[r2SCAN+rVV10] CaY2Te3 (space group Immm): states at Fermi level with spin-orbit coupling = 0.44 per eV per atom
[DFT-r2SCAN] Sc5AgGa4 (space group P4/mmm, #123): reflectance (450 nm) = 54 %, reflectance (550 nm) = 56 %, reflectance (633 nm) = 57 %, reflectance (650 nm) = 57 %
[r2SCAN+U] NaHf2VF11 (space group C2/m, #12): calculated least direct gap = 2.95 eV, calculated band gap with spin-orbit coupling = 2.92 eV
[DFT-HSE06] wolframite-type GaTaO4, (010) plane strained biaxially by +2%, remaining dimensions unchanged: mean electron mass = 0.86 electron masses